Simulation summary

Ti₃NiN (space group Cmcm), constrained to the Zr₃NiN lattice
functional: DFT (PBEsol)
wavenumber of the lowest-lying optical phonon at the Brillouin zone centre (negative if imaginary): 91.30 1/cm